Q: What does r²SCAN give for Ca4Mg3 (R-3)?
A: The volume of the conventional unit cell (hexagonal axes, Z = 6) is 1382 Å³.